Formula, Space group, System, Theory, Remark, Result
Er3Si3O10F, P21/c, -, r2SCAN, -, electron effective mass 0.49 m0
WCaO4, I41/a, Nb substitutional on W (Nb_W), r2SCAN with HSE06 band edges, further charges may be stable, zero-phonon transition energy for electron capture by the q = 0 defect 4.20 eV; relaxation energy for electron capture in charge state 0 1.26 eV; mean phonon energy ħω for electron capture at q = 0 55 meV; lower bound on the electron–phonon coupling strength (Huang–Rhys S) for electron capture at defect charge 0 23.0; classical CC-diagram barrier to nonradiative electron trapping by a defect of charge 0 1.73 eV; peak photon energy emitted if electron capture by the 0 charge state is radiative 2.94 eV
BaMgS2, Pnma, "(001) surface, 6.9 Å film", HSE06+BSE, -, binding energy of the first direct exciton 1.087 eV; excitation energy of the lowest-lying bright excitonic state 2.746 eV
NbRuLi2O6, R-3, -, r2SCAN, -, elastic shear modulus 35 GPa; tensile modulus 93 GPa
Cd2OTe, I-42d, p-type carriers, HSE06 + SOC, -, thermopower S with 1e+18 carriers/cm³ at 600 K -127 uV/K; thermopower S with 1e+19 carriers/cm³ at 600 K 486 uV/K; thermopower S with 1e+20 carriers/cm³ at 600 K 341 uV/K; thermopower S with 1e+21 carriers/cm³ at 600 K 149 uV/K
ZnPtMnCr, F-43m, -, r2SCAN, -, orbital-resolved DOS at EF for Cr 3d (eV⁻¹ per Cr atom) 0.85; orbital-resolved DOS at EF for Mn 3d (eV⁻¹ per Mn atom) 0.23; orbital-resolved DOS at EF for Pt 5d (eV⁻¹ per Pt atom) 0.22; orbital-resolved DOS at EF for Zn 3d (eV⁻¹ per Zn atom) 0.007
Ge8Se7S, P-1, -, r2SCAN and r2SCAN+rVV10, -, ε_inf 12.4; ε_ion 6.54; refractive index n 3.52; optical birefringence 0.150; reflectance R (hν < Eg) 0.311; high-frequency polarizability α∞ 70.6 Å³ per formula unit
C11H12O4, Cc, -, r2SCAN+rVV10 shifted to the HSE06 gap, -, "direct absorption edge (α = 1 μm⁻¹) 4.60 eV; calculated absorption onset relative to the band gap 0.00 eV; direct absorption edge (α = 10 μm⁻¹) 4.65 eV; direct contribution to the absorption coefficient at 589 nm 0.00 per μm; ideal solar cell efficiency η (thickness L = 0.5 μm, direct absorption) 0.0 %"
GaO, Immm, -, r2SCAN, -, electron effective mass 0.31 m0
PtRu5Nb4, C2/m, -, r2SCAN, "metallic, and in good metals electrons carry most of the heat", bulk-to-shear modulus ratio 2.60; speed of longitudinal sound waves 5.81 km/s; transverse acoustic velocity 2.93 km/s; average acoustic velocity 3.29 km/s; θD 392 K; glass limit of κ_lat 1.0 W/m·K
α-AlCaF5, -, Ca interstitial (Ca_i), HSE06, further charges may be stable, charge-state transition level (2+/+) referenced to the VBM 8.02 eV; charge-state transition level (2+/+) under the CBM 1.61 eV; charge-state transition level (+/0) referenced to the VBM 9.06 eV; charge-state transition level (+/0) under the CBM 0.57 eV
HfFeAs, P4/nmm, -, r2SCAN + SOC, -, magnetic anisotropy constant K -6.93 MJ/m³; magnetic anisotropy energy (MAE) -2.0 meV per magnetic atom